LiAlTe2 (I-42d)
functional: SCAN
cell volume V (16 atoms): 480.3 Å³

ordered GeZr0.5Hf0.5O3 (P4/mmm)
functional: DFT-r2SCAN
cell volume V (10 atoms): 136.6 Å³
volume per atom: 13.66 Å³